First-principles data

## Cr3NiP4 in Pm
r2SCAN meta-GGA results
elastic constant (C44): 100 GPa
elastic constant (C55): 125 GPa
elastic constant (C66): 131 GPa
elastic constant (C15): -4.1 GPa
elastic constant (C25): -1.5 GPa
elastic constant (C35): -0.5 GPa